First-principles data

MS2 gives inyoite (CaB₃O₃(OH)₅·4H₂O) a conventional cell volume of 987.2 Å³ and a number of formula units Z of 4.
r²SCAN gives Cu₂HfP₂ (space group P3̄m1, No. 164) a conventional cell volume (5 atoms) of 75.97 Å³.